Computed values

We ran HSE06+D3 on Mg₃VS₄ (No. 221) and found that its calculated smallest direct gap is 3.52 eV, its ρ is 3.20 g/cc and its energy above the convex hull of competing phases is 30 meV atom⁻¹.